Calculated properties

vdW-DF-cx run on RuLaI (space group P-3m1) finished: magnetic moment = 0.00 μB/formula unit
r²SCAN run on delafossite InCuO2 (space group R-3m) finished: magnetic moment = 0.00 μB/formula unit